Calculated properties

When bismuth scandium oxide [No. 62] is calculated with SevenNet-l3i5+D3(BJ) (machine-learned potential), the unit-cell volume is 260.9 Å³ and the number of formula units Z is 4.

We ran DFT (PBE) on GeSn5N8 [Pm] and found that its cell volume (14 atoms) is 227.3 Å³.

We ran DFT (r2SCAN) on Cs2NaYbBr6 [No. 225] and found that its unit cell volume (Z = 4) is 1435 Å³.

We ran PET-MAD-S 1.6 (machine-learned potential) on 3C-SiC [F-43m] and found that its cell volume V is 82.74 Å³ and its number of atoms in the cell is 8.